Calculated properties

crystal & symmetry & functional & net magnetic moment [μB/atom] \\
\hline
TiTa2Se4 & C2/m & r²SCAN & 0.19 \\